First-principles data

OFR2 run on intermetallic Nb5Zn (space group No. 189) finished: cell volume = 104.5 Å³, number of formula units Z = 1
EAM (force field) run on intermetallic Pt4Al (space group No. 87) finished: unit cell volume (10 atoms) = 150.1 Å³
PBEsol run on AlB2-type VB2 (space group No. 191) finished: cell volume (Z = 1) = 23.02 Å³
PET-OMat-S (machine-learned potential) run on intermetallic TiTaWCo9 (space group No. 156) finished: cell volume = 140.1 Å³, number of formula units Z = 1